{"formula": "ZrB2(10-11) deposited on cubic GaN(110)", "xc": "r2SCAN+rVV10", "remark": "this method failed a lab check: work of separation", "work of separation [J/m²]": 2.87}
{"formula": "Th2N2Se(11-20)", "sg": "P-3m1, No. 164", "case": "slab thickness = 6.0 Å", "xc": "r2SCAN+SOC", "surface ionization energy [eV]": 3.9}
{"formula": "FeTa2S6", "sg": "Cm", "xc": "r2SCAN with spin–orbit coupling", "remark": "The undoped crystal's own electrons and holes change the coefficient by 10 μV/K or more up to 10¹⁸ per cm³ at 900 K, and the second set's often at heavier doping and lower temperature too. Those values hang on the gap, and on giving electrons and holes the same relaxation time. r2SCAN usually makes a gap too narrow", "undoped Seebeck coefficient (900 K) [μV/K]": 31}
{"formula": "Rb2LiAlBi2", "sg": "Ibam, No. 72", "xc": "r2SCAN+rVV10", "nearest neighbours (Al–Bi) [Å]": 2.82, "nearest neighbours (Li–Bi) [Å]": 3.00, "nearest neighbours (Rb–Bi) [Å]": 3.67}